Simulation summary

CuInO₃ (Pnma); r²SCAN+U; cell volume V (20 atoms): 206.4 Å³